{"formula": "AlGaSe3", "case": "two-dimensional structure", "xc": "DFT-PBEsol", "CBM depth below vacuum [eV]": 4.40}
{"formula": "tetragonal NaFrH2", "sg": "P4/nmm", "case": "(100) surface plane, film 18.0 angstroms in thickness", "xc": "DFT-PBEsol", "CBM depth below vacuum [eV]": 1.19}
{"formula": "monoclinic Sc5YN6", "sg": "C2/m", "case": "(131) surface plane, top layer Sc5YN6, then Sc5YN6, from the bulk band edges", "xc": "DFT-r2SCAN", "CBM depth below vacuum [eV]": 3.25}
{"formula": "monoclinic SbGaS2Te", "sg": "Cc", "case": "(010) surface plane, film 18.6 angstroms in thickness", "xc": "DFT-PBEsol", "CBM depth below vacuum [eV]": 4.37}
{"formula": "monoclinic MgH2Se2O8", "sg": "P21/c", "case": "(010) surface plane, top layer a half layer of O, then Se, O, a half layer of O, O, H, Mg, H, O, 2 O, O, Se, Se, O, 2 O and O, from the bulk band edges", "xc": "DFT-HSE06", "CBM depth below vacuum [eV]": 5.36}
{"formula": "CaTi2WO8", "sg": "C2/m", "case": "(100) surface, 3.5 Å film", "xc": "HISS", "CBM depth below vacuum [eV]": 3.84}
{"formula": "monoclinic SnCa2SrTe4", "sg": "P2/m", "case": "(111) surface plane, top layer SnCa2SrTe4, then SnCa2SrTe4, from the bulk band edges", "xc": "r2SCAN+rVV10", "CBM depth below vacuum [eV]": 2.57}
{"formula": "orthorhombic PdScP", "sg": "Pnma", "case": "(010) surface plane, film 7.6 angstroms in thickness", "xc": "DFT-PBEsol", "CBM depth below vacuum [eV]": 3.96}
{"formula": "CsTl", "sg": "Fddd", "case": "(001) surface, ending in Cs over Cs and 2 Tl, from the bulk band edges", "xc": "DFT-r2SCAN", "CBM depth below vacuum [eV]": 1.38}
{"formula": "perovskite SnSrO3", "sg": "Pnma", "case": "(001) surface plane, top layer 2 O, then O, from the bulk band edges", "xc": "DFT-r2SCAN", "CBM depth below vacuum [eV]": 4.03}
{"formula": "triclinic AuPtF6", "sg": "P-1", "case": "(100) surface plane, top layer a half layer of AuF2, then F, from the bulk band edges", "xc": "DFT-r2SCAN", "CBM depth below vacuum [eV]": 7.31}
{"formula": "Ag2MgSnSe4", "sg": "I-42m", "case": "(001) surface, ending in half a plane of Ag over 2 Se, from the bulk band edges", "xc": "DFT-HSE06", "CBM depth below vacuum [eV]": 4.55}
{"formula": "SrZnNiF6", "sg": "P-31c", "case": "(10-11) surface, ending in F over F and Zn, from the bulk band edges", "xc": "DFT-HSE06", "CBM depth below vacuum [eV]": 1.79}
{"formula": "double perovskite RuHoSr2O6", "case": "(10-1) surface plane, top layer O, then O and O, from the bulk band edges", "xc": "DFT-HSE06", "remark": "4f levels left out", "CBM depth below vacuum [eV]": 4.01}
{"formula": "trigonal Ca2BaSe3", "sg": "P-3m1", "case": "(10-12) surface plane, top layer Ca2BaSe3, then Ca2BaSe3, from the bulk band edges", "xc": "r2SCAN+rVV10", "CBM depth below vacuum [eV]": 2.51}
{"formula": "monoclinic Nb3LaO9", "sg": "C2/m", "case": "(110) surface plane, top layer 2 O (out of NbO2), then Nb (out of NbO2) and O, from the bulk band edges", "xc": "DFT-HSE06", "CBM depth below vacuum [eV]": 5.97}
{"formula": "vacancy-ordered double perovskite SnCs2I6", "case": "(331) surface plane, top layer 2 I (out of CsI3), then CsI (out of CsI3) and Sn, from the bulk band edges", "xc": "DFT-HSE06", "CBM depth below vacuum [eV]": 5.73}
{"formula": "hexagonal NaICl2", "sg": "P63/mmc", "case": "(10-10) surface plane, film 3.8 angstroms in thickness", "xc": "DFT-r2SCAN", "CBM depth below vacuum [eV]": 3.98}
{"formula": "triclinic LiC2HO2", "sg": "P-1", "case": "(010) surface plane, film 9.4 angstroms in thickness", "xc": "r2SCAN+rVV10", "CBM depth below vacuum [eV]": 3.20}
{"formula": "monoclinic Sn2Be2AsP3", "sg": "C2", "case": "(11-1) surface plane, top layer P, then Sn, from the bulk band edges", "xc": "DFT-r2SCAN", "CBM depth below vacuum [eV]": 4.24}
{"formula": "monoclinic C13H14Cl2N2Pb", "sg": "P21/m", "case": "(001) surface plane, top layer Cl, then 2 H, from the bulk band edges", "xc": "DFT-HSE06", "CBM depth below vacuum [eV]": 2.21}
{"formula": "rhombohedral Y2C3N6", "sg": "R-3c", "case": "(10-11) surface plane, top layer CN2, then N, from the bulk band edges", "xc": "DFT-HSE06", "CBM depth below vacuum [eV]": 2.27}
{"formula": "Cu2Ga2Te3S", "sg": "C2", "case": "(11-1) surface, ending in CuGaTeS over Cu, from the bulk band edges", "xc": "r2SCAN+rVV10", "CBM depth below vacuum [eV]": 4.06}
{"formula": "CaFeGaO4", "sg": "Cmcm", "case": "(001) surface, ending in half a plane of CaO2 over FeGaO2, CaO2, FeGaO2, CaO2, FeGaO2, CaO2 and FeGaO2, from the bulk band edges", "xc": "DFT-HSE06", "CBM depth below vacuum [eV]": 1.16}
{"formula": "monoclinic Tl5Br4I", "sg": "C2/m", "case": "(110) surface plane, film 8.9 angstroms in thickness", "xc": "DFT-r2SCAN", "CBM depth below vacuum [eV]": 2.56}
{"formula": "triclinic Nb2O5", "sg": "P1", "case": "(001) surface plane, top layer 3 O, then O, 3 O and 4 Nb, from the bulk band edges", "lab value": "Nb2O5 (phase not stated): surface electron affinity = 4.25 eV (from conduction band minimum versus vacuum)", "xc": "DFT-r2SCAN", "CBM depth below vacuum [eV]": 4.35}
{"formula": "rhombohedral Ba2NF", "sg": "R-3m", "case": "(0001) surface plane, top layer a half layer of F, then Ba, from the bulk band edges", "xc": "DFT-r2SCAN", "CBM depth below vacuum [eV]": 1.71}
{"formula": "δ-SrSiO3", "case": "(001) surface plane, top layer 2 O, then O, from the bulk band edges", "xc": "DFT-HSE06", "CBM depth below vacuum [eV]": 0.57}
{"formula": "Ge2AlTaO6", "case": "Bi incorporated on the Ge sublattice (BiGe) in a sheet, sublattice concentration 1/6", "xc": "DFT (LDA)", "remark": "doubtful", "CBM depth below vacuum [eV]": 3.48}
{"formula": "monoclinic Sb2AsSe2", "sg": "C2/m", "case": "(100) surface plane, top layer Se, then Sb and As, from the bulk band edges", "xc": "DFT-HSE06", "CBM depth below vacuum [eV]": 4.71}
{"formula": "tetragonal GaCd2CuSe4", "sg": "I-42m", "case": "(101) surface plane, top layer a half layer of Cu, then Se, from the bulk band edges", "xc": "DFT-HSE06", "CBM depth below vacuum [eV]": 4.48}
{"formula": "Ge5Te4S", "sg": "Imm2", "case": "(010) surface, ending in GeTe over GeTe, from the bulk band edges", "xc": "DFT-HSE06", "CBM depth below vacuum [eV]": 3.87}